| formula | symmetry | system | functional | remark | enthalpy of formation [eV per atom] | measured |
|---|---|---|---|---|---|---|
| rocksalt HfN | #225 | - | LDA | - | -2.1 | formation enthalpy -88.2 kcal/mol (B1, 298 K) |
| ZnRh5Mg2P2 | #127 | - | r²SCAN | - | -0.7 | - |
| Pt3YGe | #99 | - | HSE06 | - | -1.1 | - |
| BiCuS2 | #122 | - | r²SCAN | - | -0.2 | BiCuS2 (Pnma): formation enthalpy -138.2 kJ/mol, or -0.3581 eV/atom (298 K, EMF) |
| SnAl8O14 | #12 | - | r²SCAN | - | -3.0 | - |
| HgGeF3 | #2 | - | r2SCAN+rVV10 | - | -1.9 | - |
| SrGa2P2 | P63/mmc | - | PET-OMAD-S (machine-learned potential) | - | -0.7 | - |
| Zn9Cu6Te2 | #115 | - | r2SCAN+rVV10 | - | -0.1 | - |
| V2RuTa3N6 | #174 | - | LDA | - | -1.1 | - |
| Al3Pd12Ti | #123 | - | r²SCAN | - | -0.6 | - |
| Li8PdO6 | R-3 | - | r²SCAN | - | -1.8 | - |
| MgCoZn11 | C2/m | - | r²SCAN | - | 0.0 | - |
| InPtHfLi | #216 | - | PBEsol | - | -0.8 | - |
| Mg2Sr6N | #225 | - | r²SCAN | - | -0.3 | - |
| Pt4Ru2Sc3Zr3 | #139 | - | TM | - | -0.9 | - |
| VCs2F5 | #123 | - | r2SCAN+U | - | -3.2 | - |
| Zr6BeCl12 | #148 | - | r²SCAN | - | -1.9 | - |
| YPd3Cu2 | P6/mmm | - | r²SCAN | - | -0.5 | - |
| GaAuV | #12 | - | r²SCAN | - | -0.3 | - |
| W0.5Fe1.5B | I4/mcm | random alloy | r²SCAN | - | -0.2 | - |
| Hg2Cd5MgSe8 | #8 | - | PET-OMAD-S (machine-learned potential) | - | -0.6 | - |
| MoTa2N3 | #155 | - | HSE06 | - | -0.9 | - |
| Ca2Pt8Si | Amm2 | - | r²SCAN | - | -0.8 | - |
| K3NaAu2As2 | Pm | - | r2SCAN+rVV10 | - | -0.6 | - |
| RuYH4 | #14 | - | r²SCAN | - | -0.5 | - |
| olivine-type ZnLi2Cl4 | - | - | r²SCAN | - | -1.8 | - |
| V2CoC | R3m | - | LDA | doubtful: it includes the strain energy of another functional's geometry | -0.3 | - |
| Al2SiO5 | I41/amd | - | HSE06 | - | -3.1 | Al2SiO5 (sillimanite, Pnma): formation enthalpy -623.7 kcal/mol, or -3.381 eV/atom (291 K) |
| Mn2NiAl3 | P4/mmm | - | r²SCAN | - | -0.4 | - |
| Pd2Rb3CsH8 | #81 | - | HSE06 | doubtful: it includes the strain energy of another functional's geometry | -0.4 | - |
| RhNi9Fe2 | #123 | - | r²SCAN | - | -0.1 | - |
| C18H10F2N2 | P21/c | - | SCAN | doubtful: it includes the strain energy of another functional's geometry | -0.2 | - |